First-principles data

rock-salt indium monoselenide [Fm-3m]; PBEsol; conventional cell volume (8 atoms): 196.0 Å³
cubic Zr<sub>3</sub>InN<sub>4</sub> [Pm-3m]; PBEsol; conventional cell volume (Z = 1): 97.19 Å³
YAlO3 [R-3c]; PBE; conventional cell volume (hexagonal axes, 30 atoms): 309.8 Å³; volume per atom: 10.33 Å³
cubic ZrCu<sub>2</sub>Cd [Fm-3m]; PBEsol; conventional cell volume (16 atoms): 253.3 Å³; volume per atom: 15.83 Å³